Simulation summary

HSE06 gives a carbon substitutional on nitrogen (CN) in N<sub>2</sub>Sr<sub>2</sub>Zn (I4/mmm) a transition level above valence band (+1/0) of 0.42 eV, a transition level below conduction band (+1/0) of 1.25 eV, a transition level above valence band (0/-1) of 1.05 eV and a transition level below conduction band (0/-1) of 0.63 eV.

r2SCAN+rVV10 with HSE06 band edges gives a vanadium substitutional on tin in HgMgP<sub>4</sub>Sn<sub>2</sub> (I-4) (2d position, fractional coordinates 0, 0.5, 0.75) a transition level above valence band (+1/0) of 0.29 eV, a transition level below conduction band (+1/0) of 1.06 eV, a transition level above valence band (0/-1) of 0.75 eV and a transition level below conduction band (0/-1) of 0.60 eV.

HSE06 predicts that a carbon substitutional on oxygen (CO) in zinc selenite (Pnma) (8d site (0.19, 0.08, 0.37)) (remark: further charges may be stable) has a transition level above valence band (+4/+2) of 1.60 eV, a transition level below conduction band (+4/+2) of 3.58 eV, a transition level above valence band (+2/0) of 2.25 eV, a transition level below conduction band (+2/0) of 2.93 eV, a transition level above valence band (0/-1) of 2.59 eV and a transition level below conduction band (0/-1) of 2.58 eV.

HSE06 gives a silicon substitutional on aluminum (SiAl) in Al<sub>2</sub>MoO<sub>6</sub> (P4<sub>2</sub>/mnm) (remark: further charges may be stable) a transition level above valence band (+1/0) of 1.63 eV and a transition level below conduction band (+1/0) of 0.58 eV.

HSE06 predicts that a tin substitutional on indium (SnIn) in Ba<sub>3</sub>BrInSe<sub>4</sub> (I4/mcm) (remark: further charges may be stable) has a transition level above valence band (+1/-1) of 2.27 eV and a transition level below conduction band (+1/-1) of 0.88 eV.

r2SCAN with HSE06 band edges predicts that Br on Se's site in wurtzite BeSe (P63mc) has a transition level above valence band (+1/-1) of 3.06 eV and a transition level below conduction band (+1/-1) of 1.06 eV.

HSE06 predicts that an arsenic substitutional on germanium (AsGe) in trigonal potassium hexafluorogermanate (remark: further charges may be stable) has a transition level above valence band (+1/-1) of 5.68 eV and a transition level below conduction band (+1/-1) of 3.06 eV.

r2SCAN gives a pair made of a carbon substitutional on oxygen and a hafnium substitutional on gallium (CO–HfGa) in β-gallium oxide (remark: C_O–Hf_Ga(+5) may not be converged; the host may rearrange around C_O–Hf_Ga(+3); the host may rearrange around C_O–Hf_Ga(+5)) a transition level above valence band (+5/+3) of 0.90 eV.

HSE06 predicts that Al on Mg's site in Mg2CdZnSe4 (I-42m) has a transition level above valence band (+1/0) of 2.68 eV and a transition level below conduction band (+1/0) of 0.04 eV.

DD-RSH-CAM predicts that a rubidium self-interstitial (Rb<sub>i</sub>) in PaRbS<sub>3</sub> (Pm-3m) (remark: further charges may be stable) has a transition level above valence band (+1/0) of 1.35 eV and a transition level below conduction band (+1/0) of 0.94 eV.

r2SCAN gives Se on Si's site in amorphous Hf2Si2O5N2 (mean over sites) (remark: the same calculation in HSE06 failed its lab check in oxides; a learned potential made the glass) a transition level above valence band (+2/+1) of 0.32 eV, a transition level above valence band (+1/0) of 0.22 eV, a transition level above valence band (0/-1) of 1.58 eV and a transition level above valence band (+2/0) of 0.27 eV.

DD-RSH-CAM predicts that an oxygen substitutional on phosphorus (OP) in magnesium tetraphosphide (P2<sub>1</sub>/c) (4e (0.25, 0.21, 0.75)) (remark: further charges may be stable) has a transition level above valence band (+1/-1) of 0.71 eV and a transition level below conduction band (+1/-1) of 0.54 eV.

HSE06 gives Al on Zn's site in stannite CuZn2InS4 (I-42m) a transition level above valence band (+1/0) of 2.01 eV and a transition level below conduction band (+1/0) of 0.03 eV.

HSE06 gives a nitrogen substitutional on selenium (NSe) in 2H-tungsten diselenide (remark: at or just beyond a band edge in HSE06) a transition level above valence band (+1/0) of -0.05 eV and a transition level below conduction band (+1/0) of 1.50 eV.

r2SCAN with HSE06 band edges gives S on N's site in Sr2O(CN2) (R-3m) (remark: further charges may be stable) a transition level above valence band (+1/-1) of 2.81 eV and a transition level below conduction band (+1/-1) of 2.11 eV.

HSE06 gives a silicon substitutional on aluminum (SiAl) in Al<sub>2</sub>GaN<sub>3</sub> (Cc) (crystallographic site 4a located at 0.5, 0.08, 0.5) a transition level above valence band (+1/0) of 4.49 eV and a transition level below conduction band (+1/0) of 0.07 eV.

r2SCAN with HSE06 band edges predicts that Ge on P's site in pyrite-type PtP2 (Pa-3) has a transition level above valence band (0/-1) of 0.01 eV and a transition level below conduction band (0/-1) of 1.67 eV.

r2SCAN predicts that a pair made of an aluminum substitutional on magnesium and a titanium substitutional on magnesium (AlMg–TiMg) in B1 magnesium oxide has a transition level above valence band (+3/+2) of 2.16 eV, a transition level above valence band (+2/+1) of 3.82 eV and a transition level above valence band (+1/0) of 5.52 eV.

HSE06 predicts that a sodium vacancy (VNa) in Suzuki-type CdCl<sub>8</sub>Na<sub>6</sub> (remark: further charges may be stable) has a transition level above valence band (+1/-1) of 0.88 eV and a transition level below conduction band (+1/-1) of 4.72 eV.

r2SCAN with HSE06 band edges predicts that a sulfur substitutional on fluorine (SF) in lithium hydrazinium fluoroberyllate (Pna2<sub>1</sub>) (crystallographic site 4a located at 0.2, 0.89, 0.8) has a transition level above valence band (+1/-1) of 3.11 eV and a transition level below conduction band (+1/-1) of 4.42 eV.

DD-RSH-CAM gives a tin substitutional on bismuth (SnBi) in bismuth platinate (Fd-3m) (remark: further charges may be stable) a transition level above valence band (+1/0) of 1.90 eV and a transition level below conduction band (+1/0) of 0.56 eV.

HSE06 predicts that S vacancy in Y3ONS2 (C2/m) (site 4i at 0.22 0 0.15) (remark: further charges may be stable) has a transition level above valence band (+2/+1) of 1.56 eV, a transition level below conduction band (+2/+1) of 1.68 eV, a transition level above valence band (+1/0) of 2.51 eV and a transition level below conduction band (+1/0) of 0.73 eV.

r2SCAN with HSE06 band edges predicts that a carbon substitutional on phosphorus (CP) in BaGe<sub>2</sub>P<sub>2</sub> (P4<sub>2</sub>mc) has a transition level above valence band (0/-1) of 0.34 eV and a transition level below conduction band (0/-1) of 0.91 eV.

HSE06 gives an interstitial nickel atom (Ni<sub>i</sub>) in a-Si<sub>2</sub>N<sub>2</sub>O (mean of the individual site values) (remark: this method failed its lab check in oxides; a learned potential made the glass) a transition level above valence band (+2/+1) of 0.68 eV, a transition level below conduction band (+2/+1) of 4.00 eV, a transition level above valence band (+1/0) of 2.69 eV and a transition level below conduction band (+1/0) of 1.99 eV.

HSE06 gives an antimony vacancy (VSb) in KSb (P2<sub>1</sub>/c) (4e (0.32, 0.6, 0.29)) a transition level above valence band (+1/-1) of 0.87 eV and a transition level below conduction band (+1/-1) of 0.36 eV.

r2SCAN+rVV10 with HSE06 band edges predicts that a lithium substitutional on mercury (LiHg) in ordered Hg<sub>0.5</sub>Cd<sub>0.5</sub>Te (P3m1) has a transition level above valence band (0/-1) of 0.04 eV and a transition level below conduction band (0/-1) of 0.57 eV.

HSE06 predicts that a tin substitutional on bismuth (SnBi) in BaBi<sub>2</sub>O<sub>4</sub> (C2/m) (on the 4i (0.43, 0, 0.74) site) has a transition level above valence band (+1/-1) of 2.21 eV and a transition level below conduction band (+1/-1) of 1.51 eV.

DD-RSH-CAM gives a fluorine substitutional on sulfur (FS) in β-gallium(II) sulfide a transition level above valence band (+1/0) of 1.48 eV, a transition level below conduction band (+1/0) of 1.21 eV, a transition level above valence band (0/-1) of 1.73 eV and a transition level below conduction band (0/-1) of 0.96 eV.